| Crystal | Symmetry | Functional | Volume of the conventional unit cell (5 atoms) [Å³] |
|---|---|---|---|
| ScCo2NiC | P4/mmm | MS-PBEl | 55.36 |